First-principles data

Zr2SnC MAX phase (P63/mmc) / PBEsol, quasi-harmonic to first order, at constant pressure, with the electrons' part, if any / isobaric heat capacity Cp at 300 K (PBEsol) 86.8 J/(mol K)
CeRuC2 (Cmcm) / PBEsol, quasi-harmonic to first order, at constant pressure / isobaric heat capacity Cp at 300 K (PBEsol) 79.6 J/(mol K)
Na2CuAlP2 (Ibam) / PBEsol, quasi-harmonic to first order, at constant pressure, with the electrons' part, if any / isobaric heat capacity Cp at 300 K (PBEsol) 140.4 J/(mol K)
Ho3ScAs4 (Pm-3m) / PBEsol, quasi-harmonic to first order, at constant pressure, with the electrons' part, if any / isobaric heat capacity Cp at 300 K (PBEsol) 193.6 J/(mol K)
Ga2Al3SiSb4 (C2) / PBEsol, quasi-harmonic to first order, at constant pressure, with the electrons' part, if any / isobaric heat capacity Cp at 300 K (PBEsol) 233 J/(mol K)
CaYO2(NO2) (Cmm2) / PBEsol, quasi-harmonic to first order, at constant pressure, with the electrons' part, if any / isobaric heat capacity Cp at 300 K (PBEsol) 135.1 J/(mol K)
YbAg4 (I4/m) / PBEsol, quasi-harmonic to first order, at constant pressure, with the electrons' part, if any / isobaric heat capacity Cp at 300 K (PBEsol) 131.0 J/(mol K)
Al4Si7P5 (P-4m2) / PBEsol, quasi-harmonic to first order, at constant pressure, with the electrons' part, if any / isobaric heat capacity Cp at 300 K (PBEsol) 331 J/(mol K)
ZrCuSiP (P4/nmm) / PBEsol, quasi-harmonic to first order, at constant pressure, with the electrons' part, if any / isobaric heat capacity Cp at 300 K (PBEsol) 90.8 J/(mol K)
PaTaMo2 (Fm-3m) / PBEsol, quasi-harmonic to first order, at constant pressure / isobaric heat capacity Cp at 300 K (PBEsol) 100.0 J/(mol K)
LaBC5 (Amm2) / PBEsol, quasi-harmonic to first order, at constant pressure, with the electrons' part, if any / isobaric heat capacity Cp at 300 K (PBEsol) 88.2 J/(mol K)
AgScTi2Te6 (P-31m) / PBEsol, quasi-harmonic to first order, at constant pressure / isobaric heat capacity Cp at 300 K (PBEsol) 249 J/(mol K)
EuHfZr2N4 (R3m) / PBEsol, quasi-harmonic to first order, at constant pressure, with the electrons' part, if any / isobaric heat capacity Cp at 300 K (PBEsol) 165.6 J/(mol K)
TmSb (Fm-3m) / PBEsol, quasi-harmonic to first order, at constant pressure / isobaric heat capacity Cp at 300 K (PBEsol) 49.4 J/(mol K)
Cs2NaRhF6 (Fm-3m) / PBEsol, quasi-harmonic to first order, at constant pressure, with the electrons' part, if any / isobaric heat capacity Cp at 300 K (PBEsol) 233 J/(mol K)
YPd2Ge2 (I4/mmm) / PBEsol, quasi-harmonic to first order, at constant pressure, with the electrons' part, if any / isobaric heat capacity Cp at 300 K (PBEsol) 123.5 J/(mol K)